{"compound": "AgIn3", "space_group": "Pm-3m", "method": "GGA-PBEsol", "volumetric mass density [g/cm3]": 8.30, "formation energy with respect to competing phases [meV atom⁻¹]": 95, "density of states at the Fermi energy [per eV per atom]": 0.46}